Task: estimate the PET-OMAD-S (machine-learned potential) result for GeSi3Sn2 (space group I-4m2).
Answer: frequency of the lowest Γ-point optical mode (negative values denote imaginary frequencies) 60.83 1/cm

Task: estimate the r²SCAN result for ordered Mo0.25W0.75O3 (space group Pm).
Answer: frequency of the lowest Γ-point optical mode (negative values denote imaginary frequencies) -75.70 1/cm

Task: estimate the r²SCAN result for BeSeTe2Zn2 (space group P63mc) (using the BeZn2STe2 cell parameters).
Answer: frequency of the lowest Γ-point optical mode (negative values denote imaginary frequencies) 29.17 1/cm

Q: What does HSE03 give for the Mo-Ni-Al compound MoNiAl2 (space group Fm-3m) (+3% (001) biaxial strain)?
A: The frequency of the lowest Γ-point optical mode (negative values denote imaginary frequencies) is 168.5 1/cm.

Q: What does r²SCAN give for AgF5ORb2Zr (space group I4mm) (using the Rb2NaZrOF5 cell parameters)?
A: The frequency of the lowest Γ-point optical mode (negative values denote imaginary frequencies) is -90.69 1/cm, the relative permittivity εr (electronic contribution, averaged over directions) is 2.598, the n_avg (long-wavelength limit, mean over directions) is 1.612 and the ne − no is 0.084.

Q: What does HSE06 give for AsO6SbSc2 (space group R3m) (-0.8% (10-10) biaxial strain)?
A: The frequency of the lowest Γ-point optical mode (negative values denote imaginary frequencies) is 73.61 1/cm.

Task: estimate the HSE06 result for ordered Cd0.8Hg0.2Se0.2Te0.8 (space group I-4) (uniaxial strain ε = +1.2% along [110]).
Answer: frequency of the lowest Γ-point optical mode (negative values denote imaginary frequencies) 34.96 1/cm

Q: What does PBEsol give for the Pt-Ni-Al compound Pt3Ni2Al (space group Cmmm)?
A: The frequency of the lowest Γ-point optical mode (negative values denote imaginary frequencies) is 65.58 1/cm.

Task: estimate the r2SCAN+D3(BJ) result for Nb3S5Te (space group Cm).
Answer: frequency of the lowest Γ-point optical mode (negative values denote imaginary frequencies) 91.87 1/cm

Q: What does HSE06+D3(BJ) give for ordered In0.75Ga0.25Se0.5S0.5 (space group R3m) (uniaxial strain ε = -1.5% along [11-20])?
A: The frequency of the lowest Γ-point optical mode (negative values denote imaginary frequencies) is 22.52 1/cm.

Q: What does PBEsol give for CuSn2Sb (copper tin antimonide) (space group R3m)?
A: The frequency of the lowest Γ-point optical mode (negative values denote imaginary frequencies) is 81.03 1/cm.

Task: estimate the MACE-MPA-0 (machine-learned potential) result for the Hf-Zr-Mo-Ir compound HfZrMoIr (space group P4mm).
Answer: frequency of the lowest Γ-point optical mode (negative values denote imaginary frequencies) 84.98 1/cm

Q: What does PBEsol give for the Zr-Ni-In compound ZrNi2In (space group P63/mmc)?
A: The frequency of the lowest Γ-point optical mode (negative values denote imaginary frequencies) is 88.77 1/cm, the phonon-limited in-plane resistivity ρab at room temperature is 17.85 uOhm cm, the phonon contribution to the c-axis resistivity at room temperature is 20.17 uOhm cm, the λe-ph is 0.310 and the mean free path le of conduction electrons at room temperature is 6.324 nm.

Task: estimate the SevenNet-l3i5 (machine-learned potential) result for the Al-Nb-Mo compound Al4Nb7Mo (space group I4/mmm) (remark: doubtful: it relaxed to a cell whose proportions differ from the given one's by over 8%).
Answer: frequency of the lowest Γ-point optical mode (negative values denote imaginary frequencies) -31.24 1/cm

Q: What does r²SCAN give for GeINaO6 (space group P312)?
A: The frequency of the lowest Γ-point optical mode (negative values denote imaginary frequencies) is 161.8 1/cm, the relative permittivity εr (electronic contribution, averaged over directions) is 3.113, the n_avg (long-wavelength limit, mean over directions) is 1.764 and the ne − no is -0.275.

Task: estimate the PBEsol result for CrB-type BNb (space group Cmcm) (under +3% shear between [001] and [010]).
Answer: frequency of the lowest Γ-point optical mode (negative values denote imaginary frequencies) 227.6 1/cm

Task: estimate the BEEF-vdW result for ordered Mg0.5Cd0.5Se0.5Te0.5 (space group R3m).
Answer: frequency of the lowest Γ-point optical mode (negative values denote imaginary frequencies) 42.04 1/cm

Q: What does r²SCAN give for Sc2InGa3N6 (space group P-3m1)?
A: The frequency of the lowest Γ-point optical mode (negative values denote imaginary frequencies) is 80.61 1/cm, the average κL at room temperature is 6.699 W/mK, the κ_lat ⊥ c at room temperature is 7.274 W/mK, the κL along the c axis at room temperature is 5.550 W/mK and the mean κ_lat of the monoisotopic crystal at room temperature is 6.724 W/mK.

Q: What does SevenNet-0 (machine-learned potential) give for La2B2O4SeS (space group Cm)?
A: The frequency of the lowest Γ-point optical mode (negative values denote imaginary frequencies) is 57.65 1/cm.

Task: estimate the rVV10 result for C2INO (space group P-1) (at 4 GPa).
Answer: frequency of the lowest Γ-point optical mode (negative values denote imaginary frequencies) 46.00 1/cm

Task: estimate the PBEsol result for the Ru-Ag compound RuAg3 (space group P-6m2).
Answer: frequency of the lowest Γ-point optical mode (negative values denote imaginary frequencies) 51.93 1/cm

Q: What does PET-OMat-S (machine-learned potential) give for the Ta-Ni-Ga compound TaNi4Ga (space group F-43m)?
A: The frequency of the lowest Γ-point optical mode (negative values denote imaginary frequencies) is -72.35 1/cm.

Q: What does PBEsol give for 2H delafossite AgAlO2 (+1% (0001) biaxial strain)?
A: The frequency of the lowest Γ-point optical mode (negative values denote imaginary frequencies) is 48.57 1/cm, the average κL at room temperature is 37.06 W/mK, the κ_lat ⊥ c at room temperature is 37.91 W/mK, the κL along the c axis at room temperature is 35.35 W/mK and the mean κ_lat of the monoisotopic crystal at room temperature is 37.49 W/mK.

Task: estimate the MACE-MPA-0 (machine-learned potential) result for Fe2Ga2Ir2VZr (space group P-4m2).
Answer: frequency of the lowest Γ-point optical mode (negative values denote imaginary frequencies) 77.69 1/cm

Q: What does PBEsol give for Ga2AsSb (space group Cm) (+3% uniaxial strain along [100], other dimensions held)?
A: The frequency of the lowest Γ-point optical mode (negative values denote imaginary frequencies) is 48.08 1/cm.

Task: estimate the r²SCAN result for RbOsF6 (space group R-3m).
Answer: frequency of the lowest Γ-point optical mode (negative values denote imaginary frequencies) -42.75 1/cm

Q: What does PBEsol give for the Hf-Ir-Ga compound HfIr2Ga (space group I4/mmm)?
A: The frequency of the lowest Γ-point optical mode (negative values denote imaginary frequencies) is 125.0 1/cm.

Q: What does optB88-vdW give for blue gold (AuIn2) (uniaxial strain ∥ [110]: +1.5%, transverse dimensions constant)?
A: The frequency of the lowest Γ-point optical mode (negative values denote imaginary frequencies) is 103.1 1/cm.

Q: What does r²SCAN give for ordered In0.5Ga0.5Sb (space group P-4m2)?
A: The frequency of the lowest Γ-point optical mode (negative values denote imaginary frequencies) is 38.44 1/cm.

Q: What does AM05 give for SrCaAgAs (space group F-43m)?
A: The frequency of the lowest Γ-point optical mode (negative values denote imaginary frequencies) is 74.54 1/cm.

Task: estimate the PET-OMat-S (machine-learned potential) result for MgCdSn2P2As2 (space group P1) (+3% uniaxial strain along [100], other dimensions held).
Answer: frequency of the lowest Γ-point optical mode (negative values denote imaginary frequencies) 59.55 1/cm

Task: estimate the SevenNet-l3i5 (machine-learned potential) result for B2O4Pd (space group C2/c).
Answer: frequency of the lowest Γ-point optical mode (negative values denote imaginary frequencies) 105.0 1/cm